Simulation summary

Formula  Symmetry  Theory  Lowest zone-center optical phonon frequency (negative if imaginary) [cm-1]
InAl4BP6  P3m1  SevenNet-0 (machine-learned potential)  32.41
hexagonal La2PdCuGe2  P-6m2  SevenNet-0 (machine-learned potential)  36.76